Valence-band holes in Ga2TeSe4 (No. 87) was studied in r2SCAN with spin–orbit coupling, where its thermopower S with 1e+18 carriers/cm³ at 300 K equals 571 μV/K, its thermopower S with 1e+19 carriers/cm³ at 300 K equals 374 μV/K, its thermopower S with 1e+20 carriers/cm³ at 300 K equals 187 μV/K and its thermopower S with 1e+21 carriers/cm³ at 300 K equals 73 μV/K.
Within HSE06 with spin–orbit coupling, valence-band holes in HfP2O6F2 (No. 164) is found to have a thermopower S with 1e+18 carriers/cm³ at 300 K of 648 μV/K, a thermopower S with 1e+19 carriers/cm³ at 300 K of 450 μV/K, a thermopower S with 1e+20 carriers/cm³ at 300 K of 254 μV/K and a thermopower S with 1e+21 carriers/cm³ at 300 K of 75 μV/K.
Valence-band holes in Zn2Si2SbAs3 (No. 5) was studied in HSE06 with spin–orbit coupling, where its thermopower S with 1e+18 carriers/cm³ at 300 K equals 389 μV/K, its thermopower S with 1e+19 carriers/cm³ at 300 K equals 218 μV/K, its thermopower S with 1e+20 carriers/cm³ at 300 K equals 98 μV/K and its thermopower S with 1e+21 carriers/cm³ at 300 K equals 39 μV/K.
Valence-band holes in Ba4Hf3S10 (No. 139) was studied in HSE06 with spin–orbit coupling, where its thermopower S with 1e+18 carriers/cm³ at 300 K equals 633 μV/K, its thermopower S with 1e+19 carriers/cm³ at 300 K equals 436 μV/K, its thermopower S with 1e+20 carriers/cm³ at 300 K equals 254 μV/K and its thermopower S with 1e+21 carriers/cm³ at 300 K equals 97 μV/K.